According to DFT-r2SCAN, NaCu(SO4)F (space group C2/c, monoclinic) has a modulus of elasticity in shear of 26.2 GPa, a Young's modulus (Y) of 67.9 GPa, a ν of 0.30, a crystallographic density Dx of 3.59 g cm⁻³, a bulk modulus −V(∂P/∂V) of 51.2 GPa and a universal anisotropy factor AU of 1.6. According to DFT-r2SCAN, MgZr5Al3 (space group P63/mcm, hexagonal) has a modulus of elasticity in shear of 63.4 GPa, a Young's modulus (Y) of 157 GPa, a ν of 0.24, a crystallographic density Dx of 5.12 g cm⁻³, a bulk modulus −V(∂P/∂V) of 101 GPa and a universal anisotropy factor AU of 0.11.